Calculations on YSc₂Cu₄Ge₂Si₂ (Immm) with r2SCAN meta-GGA yield an Y 4d PDOS at EF (states/eV/Y atom) of 0.32, a Sc 3d PDOS at EF (states/eV/Sc atom) of 0.33, a Cu 3d PDOS at EF (states/eV/Cu atom) of 0.074, a Ge 4s PDOS at EF (states/eV/Ge atom) of 0.004, a Ge 4p PDOS at EF (states/eV/Ge atom) of 0.072 and a Si 3p PDOS at EF (states/eV/Si atom) of 0.22.